| crystal | symmetry | method | result |
|---|---|---|---|
| monoclinic Mn2Te3 | P21/m | DFT-r2SCAN | modulus of elasticity in shear 15.1 GPa; Young's modulus 39.7 GPa; Poisson ratio (ν) 0.32; crystal density 6.12 g/cm3; K 36.4 GPa; universal elastic anisotropy index 0.22 |
| cubic In4GeSe4 | Pa-3 | r2SCAN+rVV10 | crystal density 5.68 g/cm3; energy relative to competing phases 6 meV per atom; crystal binding energy relative to isolated atoms 3.40 eV per atom |